rhombohedral W4Mo3 (space group R3m, #160) / r2SCAN+D3(BJ)-ATM+SOC / volume of the unit cell (hexagonal axes) 329.8 Å³ / number of formula units Z 3 / volume per atom 15.70 Å³